Calculated properties

La2AsBi (space group #166)
functional: MACE-MPA-0 (machine-learned potential)
unit-cell volume (hexagonal axes): 397.1 Å³
number of formula units Z: 3
volume per atom: 33.09 Å³

Fe2WTiB2 (space group #189)
functional: r2SCAN
unit-cell volume: 186.3 Å³
number of formula units Z: 3

GdLaON (space group P2/m)
functional: PBEsol
unit-cell volume: 126.3 Å³
number of formula units Z: 2

BaCdPF (space group P4/nmm)
functional: HSE06
unit-cell volume: 180.5 Å³
number of formula units Z: 2